Computed values

[r2SCAN] tetragonal YCoBC in P4/nmm: cell volume V (8 atoms) = 96.96 Å³